Calculated properties

With MACE-MPA-0 (machine-learned potential), we obtain for LaY<sub>5</sub>Ta<sub>2</sub>O<sub>14</sub> (C2/m) a unit cell volume (Z = 2) of 605.8 Å³.
With r2SCAN+rVV10, we obtain for RbK4Cl5 (C2/m, no. 12) a unit cell volume of 624.4 Å³ and a number of atoms in the cell of 20.
With vdW-DF-C09, we obtain for CdHgTe<sub>2</sub> (Cm) a unit cell volume of 544.0 Å³ and a number of formula units Z of 4.
Calculations on KSrP (P-62m) with r2SCAN+rVV10 yield a unit cell volume of 268.0 Å³ and a number of atoms in the cell of 9.